First-principles data

| formula | symmetry | functional | calculated band gap [eV] |
|---|---|---|---|
| TaNb$_{2}$W$_{2}$Ru | Cmmm | LDA | 0.0 |